First-principles data

Calculations on MgZnS2 (I-42d) with the study of doping limits (r2SCAN, against HSE06's band edges) yield a p-type dopability limit above the valence band edge of 0.15 eV and a CBM energy minus n-type Fermi-level pinning energy of 0.16 eV. Calculations on kesterite Cu2ZnSnSe4 (I-4, tetragonal) with the study of doping limits (r2SCAN+rVV10, against HSE06's band edges) yield a p-type dopability limit above the valence band edge of 0.06 eV, a CBM energy minus n-type Fermi-level pinning energy of 0.24 eV and a doping limit (lesser of n-type and p-type) of 0.06 eV.